First-principles data

When tetragonal SnPb (P4/mmm, #123) is calculated with PET-OMAD-S (machine-learned potential), the unit cell volume is 56.37 Å³ and the number of formula units Z is 1.
We ran DFT-r2SCAN on hexagonal Si3N4 (P6_3/m, #176) and found that its volume of the unit cell is 606.5 Å³ and its number of formula units Z is 8.